Calculated properties

Mg2ZrIn5 (space group C222) was studied in DFT (r2SCAN) (remark: doubtful: the cell and its end members may not have kept one structure), where its enthalpy of mixing ΔH_mix from the I4/mmm end members MgZr₃ and MgIn₃ equals -95.63 meV per atom.